Computed values

Within r²SCAN+rVV10, Tl₃Bi₂ScTe₆ in No. 12 is found to have a cell volume of 807.1 Å³, a number of formula units Z of 2 and a volume per atom of 33.63 Å³.

CdAl₂SiO₆ in No. 164 was studied in PBE+D3(BJ), where its conventional cell volume (Z = 1) equals 108.9 Å³.

rock-salt ScSb in Fm-3m was studied in DFT-LDA, where its unit cell volume (8 atoms) equals 190.5 Å³.

MnSn2 in I4/mcm was studied in r²SCAN, where its unit cell volume (12 atoms) equals 252.8 Å³.

TiMoN in No. 109 was studied in GGA-PBEsol, where its cell volume V (12 atoms) equals 141.6 Å³.

Within r²SCAN, Pt6ZnIn in Fm-3m is found to have a cell volume of 496.3 Å³ and a number of atoms in the cell of 32.

Within MS-B86bl, CaMgRh2N2 in Fmmm is found to have a unit cell volume of 708.9 Å³, a number of formula units Z of 8 and a volume per atom of 14.77 Å³.

Tl₃(OH)₂Cl in No. 8 was studied in vdW-DF-cx, where its volume of the conventional unit cell equals 300.0 Å³ and its number of atoms in the cell equals 16.

Ag₈Al in No. 139 was studied in SOGGA11, where its unit cell volume equals 327.3 Å³ and its number of atoms in the cell equals 18.

Within DFT-LDA, ordered In₀.₅Ga₀.₅P₀.₂₅Sb₀.₇₅ in No. 156 is found to have a cell volume of 231.3 Å³ and a number of atoms in the cell of 8.

Within HSE12s, Na3HgF6 in R3 is found to have a volume of the conventional unit cell (hexagonal axes) of 431.1 Å³ and a number of formula units Z of 3.

Ca₂CdTe₃ in No. 71 was studied in WC, where its conventional cell volume (Z = 2) equals 360.4 Å³ and its volume per atom equals 30.03 Å³.

MgLaPt₂Zn₂ in No. 164 was studied in GGA-PBEsol, where its unit cell volume (Z = 1) equals 112.6 Å³.

Within r²SCAN+rVV10, Sn₂GeS₆ in No. 148 is found to have a cell volume (hexagonal axes, Z = 3) of 591.5 Å³.

Within r²SCAN, perovskite CdVO₃ in No. 62 is found to have a cell volume of 211.2 Å³ and a number of formula units Z of 4.

Pt₃HgO₆ in No. 65 was studied in GGA-PBEsol, where its unit cell volume (Z = 2) equals 236.4 Å³.